Computed values

BaAg2TiSe4 (I222)
functional: CHGNet 0.3.0+D3(BJ) (machine-learned potential)
remark: doubtful: it relaxed to a cell whose proportions differ from the given one's by over 8%
unit cell volume: 409.2 Å³
number of formula units Z: 2

orthorhombic PtNiGeSi (Pmn2_1, #31)
functional: PBEsol
unit cell volume: 112.9 Å³
number of formula units Z: 2

monoclinic CdBiS2Br (C2/m, #12)
functional: revPBE
unit cell volume: 546.8 Å³
number of formula units Z: 4

KBaPtSb (Ama2)
functional: PBEsol
unit cell volume: 479.4 Å³
number of formula units Z: 4

c-Hf3N4
functional: HSE06
unit cell volume (Z = 4): 300.4 Å³

rhombohedral Zn3WO6 (R3, #146)
functional: r²SCAN+rVV10
unit cell volume (hexagonal axes): 318.3 Å³
number of atoms in the cell: 30
volume per atom: 10.61 Å³

orthorhombic Tl11Sr12AuBr24Cl12 (Imm2, #44)
functional: r²SCAN+rVV10
unit cell volume: 3983 Å³
number of formula units Z: 2

monoclinic Sn3TiS4Se4 (P2/m, #10)
functional: rev-vdW-DF2
unit cell volume (Z = 1): 283.9 Å³